When I5 Mn1 Tl2 (P1, #1) is calculated with r²SCAN+U+rVV10, the barycentre of the filled part of the I 5p band referenced to the Fermi energy is -1.89 eV.
When Ce2 Rb1 Se6 (Immm, #71) is calculated with r²SCAN+rVV10, the barycentre of the filled part of the Se 4p band referenced to the Fermi energy is -2.66 eV.
We ran r2SCAN meta-GGA on Se8 Sn1 Ta4 (P6_3/mmc, #194) and found that its barycentre of the filled part of the Se 4p band referenced to the Fermi energy is -3.51 eV.
When CuSn2Sb3 (Cc) is calculated with r²SCAN+rVV10, the barycentre of the filled part of the Sb 5s band referenced to the Fermi energy is -9.87 eV, the number of 5p electrons per antimony atom in filled states is 3.5 and the barycentre of the filled part of the Sb 5p band referenced to the Fermi energy is -3.32 eV.
When Co4 Eu1 Li1 P4 (P4/mmm, #123) is calculated with r2SCAN meta-GGA, the barycentre of the filled part of the P 3p band referenced to the Fermi energy is -4.87 eV.
When Ba1 Ce1 Ni1 Se4 (P2_1/m, #11) is calculated with r²SCAN+rVV10, the barycentre of the filled part of the Ni 3d band referenced to the Fermi energy is -2.50 eV, the number of 4p electrons per selenium atom in filled states is 4.7 and the barycentre of the filled part of the Se 4p band referenced to the Fermi energy is -2.71 eV.
We ran r²SCAN+U+rVV10 on Cl5 Cu1 Pd1 Tl1 (C2/c, #15) and found that its barycentre of the filled part of the Pd 4d band referenced to the Fermi energy is -3.51 eV, its number of 3p electrons per chlorine atom in filled states is 5.4 and its barycentre of the filled part of the Cl 3p band referenced to the Fermi energy is -3.41 eV.
We ran r²SCAN+rVV10 on Y6Bi3As2Te (C2/m) and found that its barycentre of the filled part of the As 4s band referenced to the Fermi energy is -11.09 eV, its number of 4p electrons per arsenic atom in filled states is 4.0, its barycentre of the filled part of the As 4p band referenced to the Fermi energy is -3.07 eV, its number of 5s electrons per tellurium atom in filled states is 1.6, its barycentre of the filled part of the Te 5s band referenced to the Fermi energy is -12.65 eV and its number of 5p electrons per tellurium atom in filled states is 4.5.
We ran r2SCAN meta-GGA on La3Sn4Bi (I4/mcm) and found that its barycentre of the filled part of the Sn 5p band referenced to the Fermi energy is -2.75 eV, its number of 6s electrons per bismuth atom in filled states is 1.5, its barycentre of the filled part of the Bi 6s band referenced to the Fermi energy is -10.89 eV, its number of 6p electrons per bismuth atom in filled states is 3.5 and its barycentre of the filled part of the Bi 6p band referenced to the Fermi energy is -2.35 eV.
When Ac1 H1 Ni1 Sb1 (P3m1, #156) is calculated with r2SCAN meta-GGA, the barycentre of the filled part of the Sb 5s band referenced to the Fermi energy is -9.40 eV, the number of 5p electrons per antimony atom in filled states is 3.7, the barycentre of the filled part of the Sb 5p band referenced to the Fermi energy is -2.68 eV, the number of 1s electrons per hydrogen atom in filled states is 1.1 and the barycentre of the filled part of the H 1s band referenced to the Fermi energy is -5.22 eV.
When AgSn2Sb3 (Cc) is calculated with r²SCAN+rVV10, the barycentre of the filled part of the Sb 5s band referenced to the Fermi energy is -9.72 eV, the number of 5p electrons per antimony atom in filled states is 3.5 and the barycentre of the filled part of the Sb 5p band referenced to the Fermi energy is -3.07 eV.
We ran r²SCAN+rVV10 on Bi2 La6 Si1 Te3 (C2/m, #12) and found that its barycentre of the filled part of the Bi 6s band referenced to the Fermi energy is -10.77 eV, its number of 6p electrons per bismuth atom in filled states is 3.7, its barycentre of the filled part of the Bi 6p band referenced to the Fermi energy is -2.22 eV, its number of 5s electrons per tellurium atom in filled states is 1.6, its barycentre of the filled part of the Te 5s band referenced to the Fermi energy is -11.93 eV and its number of 5p electrons per tellurium atom in filled states is 4.5.